U2NiGe2 (C2/m); r²SCAN; conventional cell volume (20 atoms): 373.6 Å³; volume per atom: 18.68 Å³
La2Pt4InGa3 (P-4m2); r²SCAN; conventional cell volume: 202.9 Å³; number of formula units Z: 1